Simulation summary

ZnGdCsTe₃ [Cmcm, No. 63] by BEEF-vdW -> cell volume V (Z = 4) 935.0 Å³
Ga₅InNPAs₄ [Pmm2, No. 25] by HSE06 -> cell volume V 252.0 Å³, number of atoms in the cell 12
BiRhSr [P2₁/m, No. 11] by r²SCAN+rVV10 -> cell volume V (6 atoms) 176.6 Å³
SbGaTe₃ [P2₁/m, No. 11] by rVV10 -> cell volume V 339.6 Å³, number of atoms in the cell 10
Al₂Te₂BrI [P1, No. 1] by r²SCAN+D3(BJ) -> cell volume V 215.8 Å³, number of atoms in the cell 6, volume per atom 35.97 Å³
Ti2TeCl4 [C2/c] by r²SCAN+U+rVV10 -> cell volume V (Z = 4) 737.2 Å³
Rh₂Ru [I4/mmm, No. 139] by r2SCAN -> cell volume V 81.90 Å³, number of atoms in the cell 6
Pt₃Re [P6₃/mmc, No. 194] by SevenNet-0 (machine-learned potential) -> cell volume V 123.0 Å³, number of formula units Z 2, volume per atom 15.38 Å³
Co₄Nb₂V₅Hf [I4/mmm, No. 139] by r2SCAN (remark: doubtful) -> cell volume V (24 atoms) 339.0 Å³, volume per atom 14.12 Å³
CsSi [C2/c] by r²SCAN+rVV10 -> cell volume V 1226 Å³, number of atoms in the cell 32
AlGaAsSb [R3m, No. 160] by PBEsol -> cell volume V (hexagonal axes, 12 atoms) 308.8 Å³
TaV [P3̄m1, No. 164] by PET-OMat-S (machine-learned potential) -> cell volume V (4 atoms) 66.00 Å³
Ti₃Se₂S₂Cl₄ [P2, No. 3] by HSEsol -> cell volume V (11 atoms) 255.2 Å³, volume per atom 23.20 Å³
Au₂Mg₂Ba₃Te₂ [R3̄m, No. 166] by r²SCAN+rVV10 -> cell volume V (hexagonal axes) 928.5 Å³, number of formula units Z 3
MgBaO₂ [P3₁21, No. 152] by r2SCAN -> cell volume V (Z = 3) 203.7 Å³, volume per atom 16.97 Å³
MnBiF₈ [C2/m, No. 12] by r²SCAN+U -> cell volume V 279.2 Å³, number of formula units Z 2
SnHfC₂ [P4̄m2, No. 115] by LDA -> cell volume V (Z = 1) 62.30 Å³
Ni₃La₂ [P3̄m1, No. 164] by PBEsol -> cell volume V (5 atoms) 108.8 Å³
HfZr3Ni2 [Fmm2] by r2SCAN -> cell volume V 435.6 Å³, number of atoms in the cell 24
Au₂K₂Cs [Cmc2₁, No. 36] by PBEsol -> cell volume V (20 atoms) 771.7 Å³
calcium metavanadate [C2/m, No. 12] by r2SCAN -> cell volume V (Z = 2) 255.8 Å³, volume per atom 14.21 Å³
InSc₂Y₂N₅ [Immm, No. 71] by r2SCAN -> cell volume V (20 atoms) 260.9 Å³
MgGe₂O₄ [P2/m, No. 10] by r2SCAN -> cell volume V (Z = 1) 90.37 Å³
AlN [F-43m] by PET-OMat-S (machine-learned potential) -> cell volume V 85.30 Å³, number of formula units Z 4